First-principles data

Within r²SCAN+rVV10 with HSE06 band edges, SrZnF4(001) (I4_1/a) deposited on ZnGeP2(100) (I-42d) is found to have a valence offset (film less substrate) of -6.48 eV and a conduction offset (film less substrate) of -0.69 eV. Within r²SCAN+rVV10 with HSE06 band edges, HfO2(011) (Pbca) deposited on Lu2WO6(100) (P2/c) is found to have a valence offset (film less substrate) of 0.47 eV and a conduction offset (film less substrate) of 1.73 eV. Within r²SCAN+rVV10 with HSE06 band edges, AlGa3N4(010) (Cm) [wurtzite (11-20)] deposited on GaAs(110) (F-43m) is found to have a valence offset (film less substrate) of -1.65 eV and a conduction offset (film less substrate) of 0.772 eV. GeSe(100) (Pnma) deposited on BaNiO3(10-10) (P6_3/mmc) was studied in r²SCAN+rVV10 with HSE06 band edges, where its valence offset (film less substrate) equals 0.990 eV and its conduction offset (film less substrate) equals -0.875 eV.